Calculated properties

r²SCAN gives elpasolite Rb2NaGaF6 an isochoric heat capacity (50 K) of 58 J/(mol K), an isochoric heat capacity (100 K) of 127 J/(mol K), an isochoric heat capacity (200 K) of 194 J/(mol K), an isochoric heat capacity (298 K) of 220 J/(mol K), an isochoric heat capacity (600 K) of 241 J/(mol K) and an isochoric heat capacity (1000 K) of 246 J/(mol K).